At the r²SCAN level, Co4Ir3 in R-3m shows a unit cell volume (hexagonal axes, 21 atoms) of 264.8 Å³.
According to LDA, BaZn in Cmcm has a unit cell volume of 240.9 Å³ and a number of atoms in the cell of 8.
According to PBE, NbNi12In3 in P4/mmm has a unit cell volume (16 atoms) of 205.1 Å³.
According to r²SCAN, SnTa in Pmmm has a unit cell volume of 733.3 Å³ and a number of formula units Z of 18.